PBE+D3(BJ) predicts that InBAlAs3 in No. 8 has a volume of the unit cell (Z = 2) of 252.5 Å³.
PBEsol gives intermetallic VAu2 in No. 63 a unit cell volume (Z = 4) of 192.9 Å³.
PBE gives intermetallic CsPt2 in No. 227 a unit cell volume (24 atoms) of 538.3 Å³.
r²SCAN predicts that TeSe2 in R-3 has a cell volume (hexagonal axes) of 797.9 Å³ and a number of formula units Z of 9.
r²SCAN predicts that SnCd3S2TeSe in No. 25 has a volume of the conventional unit cell of 190.9 Å³ and a number of formula units Z of 1.
PET-OMAD-S (machine-learned potential) predicts that In4Te3 in R-3m has a unit cell volume (hexagonal axes, Z = 3) of 612.6 Å³.
PET-MAD-S 1.6 (machine-learned potential) gives intermetallic Mg3Cd in No. 194 a unit cell volume of 171.5 Å³, a number of formula units Z of 2 and a volume per atom of 21.43 Å³.
r²SCAN gives Cd2HgTe3 (cadmium mercury telluride) in No. 119 a conventional cell volume of 424.5 Å³ and a number of atoms in the cell of 12.
r²SCAN gives η-Al2NiTi3N a unit cell volume (112 atoms) of 1450 Å³.
SevenNet-0 (machine-learned potential) predicts that BaSrHf2O6 (barium strontium hafnium oxide) in No. 65 has a volume of the unit cell (20 atoms) of 289.3 Å³ and a volume per atom of 14.47 Å³.
r²SCAN+rVV10 gives intermetallic Ba4PdCuZn2 in No. 187 a unit cell volume (8 atoms) of 292.0 Å³.
HSE06 predicts that intermetallic MgYAu2 in No. 194 has a unit-cell volume of 169.5 Å³ and a number of atoms in the cell of 8.
r²SCAN+rVV10 gives Cs2Tl3InBr6 (cesium thallium indium bromide) in No. 12 a unit cell volume of 941.8 Å³ and a number of atoms in the cell of 24.
r²SCAN gives Pd5Ag2Si3 (palladium silver silicide) in No. 26 a unit cell volume (Z = 8) of 1185 Å³.
OFR2 gives LaRu2FeO6 (lanthanum ruthenium iron oxide) in No. 146 (remark: doubtful) a cell volume V (hexagonal axes) of 341.8 Å³ and a number of atoms in the cell of 30.
RPBE predicts that intermetallic PdAg in No. 6 has a unit cell volume (Z = 3) of 102.8 Å³ and a volume per atom of 17.14 Å³.
PBEsol predicts that Hf3Si3N8 in No. 174 has a cell volume V of 187.2 Å³ and a number of formula units Z of 1.
r²SCAN gives iron mononitride (FeN) in No. 186 a cell volume (Z = 2) of 44.24 Å³ and a volume per atom of 11.06 Å³.
MS2 gives SrBa2SeO6 in No. 225 a volume of the conventional unit cell (40 atoms) of 589.3 Å³.
PBEsol predicts that L12 Pt3Pd has a volume of the conventional unit cell (Z = 1) of 59.39 Å³.
r²SCAN predicts that La2GdYO6 (lanthanum gadolinium yttrium oxide) in No. 6 has a cell volume V (10 atoms) of 151.2 Å³ and a volume per atom of 15.12 Å³.
PET-OMAD-S (machine-learned potential) gives hafnium(III) nitride (HfN) in No. 186 a unit-cell volume of 57.39 Å³, a number of formula units Z of 2 and a volume per atom of 14.35 Å³.
PBEsol gives SiZrTi2O8 in No. 89 a cell volume V (12 atoms) of 114.1 Å³.
PBEsol predicts that ScNi2Si2 (scandium nickel silicide) in No. 69 has a unit cell volume (20 atoms) of 271.1 Å³ and a volume per atom of 13.56 Å³.